Task: estimate the GGA-PBEsol result for a film with its surfaces parallel to the (001) planes of Ba$_2$LaO$_3$ (approximately 12 Å thick, indexed in the ordered unit cell, with Sr on the outermost Ba sites).
Answer: work function 2.72 eV

Q: What does r²SCAN give for ordered SrMg$_{0.5}$Zn$_{1.5}$In$_2$ in P-4m2, #115?
A: The absorption cross section per particle volume (C$_{abs}$/V) for a small sphere immersed in water, 400 to 700 nm is 16 μm²/μm³ and the absorption cross section per particle volume (C$_{abs}$/V) for a small sphere immersed in water, 700 to 1350 nm is 6.9 μm²/μm³.

Q: What does HSE give for AgCl$_4$NaSn in Imma, #74?
A: The computed E$_g$^dir is 3.73 eV, the computed band gap including spin-orbit coupling is 3.52 eV and the computed smallest direct gap including spin–orbit coupling (SOC) is 3.69 eV.

In experiments on F2Mg (rutile, P42/mnm), the electronic permittivity is 1.91.
Task: estimate the r²SCAN result for pyrite-type F$_2$Mg.
Answer: clamped-ion permittivity ε$_∞$ computed with the r2SCAN functional 2.05

Task: estimate the r2SCAN with HSE06 band edges result for a Co dopant on a Ga site in ordered AgGaTe$_{0.5}$S$_{1.5}$ in C2, #5.
Answer: (0/-1) acceptor level above the valence band 0.78 eV and (0/-1) acceptor level below the conduction band 1.14 eV

Q: What does AK13 give for GaAl3InBP6 in Cm?
A: The computed energy gap is 1.48 eV.

Q: What does r²SCAN give for B$_4$La$_5$N$_9$ in Pbcm, #57?
A: The mean Bader effective charge Q$_B$ of La is 1.96 e, the mean Bader effective charge Q$_B$ of B is 2.19 e and the mean Bader effective charge Q$_B$ of N is -2.06 e.

Q: What does HSE give for an Ag interstitial defect in a-O-Sn (33.3 at.% Sn, balance O) (averaged over sites) (remark: this method failed its lab check; a learned potential made the glass; only 3 of 6 sites gave a value)?
A: The Hubbard correlation energy U_eff of the center with charge +2 is 0.51 eV.

Q: What does r²SCAN give for Cr$_8$Ta$_3$Ti in P3m1, #156?
A: The Drude plasma frequency is 2.99 eV, the root-mean-square Fermi velocity is 2.66 ×10⁵ m/s, the product of resistivity and mean free path is 15.9 ×10⁻¹⁶ Ω m², the lowest plasma frequency ω$_p$ is 2.95 eV, the max. plasma freq. is 3.01 eV and the electrical resistivity times electron mean free path (ρ·λ) for transport along the best axis is 13.7 ×10⁻¹⁶ Ω m².

Q: What does r2SCAN with HSE06 band edges give for Mn on Sc's site in CaSc2TiO6 in R3 (site 3a at 0 0 0.22) (remark: further charges may be stable)?
A: The (+2/+1) double donor level above the valence band is 0.69 eV, the (+2/+1) double donor level below the conduction band is 4.52 eV, the (+1/0) donor level above the valence band is 2.95 eV, the (+1/0) donor level below the conduction band is 2.26 eV, the (0/-1) acceptor level above the valence band is 3.33 eV and the (0/-1) acceptor level below the conduction band is 1.87 eV.

Task: estimate the r2SCAN with HSE06 band edges result for a native Sr interstitial in GeN$_6$Sr$_7$ in Pbcn, #60 (remark: further charges may be stable).
Answer: (+2/+1) double donor level above the valence band 2.10 eV, (+2/+1) double donor level below the conduction band 0.05 eV, (+1/0) donor level above the valence band 2.14 eV and (+1/0) donor level below the conduction band 0.01 eV

Task: estimate the r²SCAN result for LaPd8Cu4 in I4/mmm.
Answer: copper electric field gradient (V$_{zz}$) 2.39 ×10²¹ V/m², Cu quadrupolar asymmetry parameter η$_Q$ 0.20, size of the Cu NMR quadrupolar coupling C$_Q$ 12.7 MHz and highest pure quadrupole resonance frequency of copper 6.38 MHz

Task: estimate the r²SCAN result for Co$_2$Ga$_3$Mn in P4/mmm, #123.
Answer: E$_f$ -0.17 eV per atom

Task: estimate the r2SCAN + spin-orbit coupling result for Co2NiPtAl4 in R-3m.
Answer: MAE density -0.27 MJ/m³, magnetic anisotropy energy (MAE) -0.082 meV per magnetic atom and spin magnetization 0.29 T

Q: What does PET-OMat-S (machine-learned potential) give for BrCl$_5$Rb$_2$Ti in I4mm, #107 (uniaxial strain ∥ [110]: +1.5%)?
A: The volume is 31.0 Å³ per atom.

Task: estimate the r²SCAN result for pyrochlore Ge$_2$Lu$_2$O$_7$.
Answer: r2SCAN-BTE κ$_l$ ∥ a at 300 K 4.42 W/m-K, BTE-calculated b-direction phonon thermal conductivity κ$_{ph}$ at 300 K in r2SCAN 4.42 W/m-K, c-axis lattice thermal conductivity at 300 K from the Boltzmann transport equation with r2SCAN 4.42 W/m-K, Λ at κ$_{cum}$/κ$_L$ = 0.5 (r2SCAN phonon BTE, 300 K) 40.8 nm, average lattice thermal conductivity κ$_L$ at 300 K without isotope scattering (Boltzmann transport equation, r2SCAN) 4.44 W/m-K and four-phonon contribution to the total scattering rate of heat-carrying phonons at 300 K (BTE, r2SCAN) 14.7 %